First-principles data

Compound  Symmetry  Functional  Result
hcp Ni  P63/mmc  LDA  unit cell volume (2 atoms) 20.13 Å³; volume per atom 10.06 Å³
In2GaP2As  I-4m2, no. 119  GGA-PBEsol  conventional cell volume (Z = 2) 292.8 Å³
In2NP  P3m1, no. 156  PET-OMat-S (machine-learned potential)  unit cell volume 84.13 Å³; number of atoms in the cell 4; volume per atom 21.03 Å³
Ni4In5Ga3  P-43m, no. 215  MACE-MPA-0 (machine-learned potential)  unit cell volume 223.6 Å³; number of formula units Z 1; volume per atom 18.63 Å³
niobium metal  Cccm, no. 66  r2SCAN+SOC  unit cell volume 222.1 Å³; number of atoms in the cell 12
Pb2TiNbO6  P4/mmm, no. 123  vdW-DF-C09  conventional cell volume 127.6 Å³; number of atoms in the cell 10
metallic rhodium  -  MS2  unit cell volume 54.71 Å³; number of atoms in the cell 4
GaBN2  Aem2, no. 39  rev-vdW-DF2  cell volume V (16 atoms) 174.3 Å³
SrAu2GeS4  I222, no. 23  r²SCAN  unit cell volume (16 atoms) 391.2 Å³
Ti3Ni2In3  P-62m, no. 189  GGA-PBEsol  volume of the unit cell 130.8 Å³; number of atoms in the cell 8
NiCd4  I4/mmm  GGA-PBEsol  unit cell volume 212.9 Å³; number of atoms in the cell 10
silver(I) iodide  P-3m1, no. 164  vdW-DF3-opt1  unit cell volume (4 atoms) 124.8 Å³; volume per atom 31.20 Å³